First-principles data

- cubic Ca3PCl3: AFQMC on cohesion (against r2SCAN) AFQMC correction to the cohesive energy -0.08 eV per atom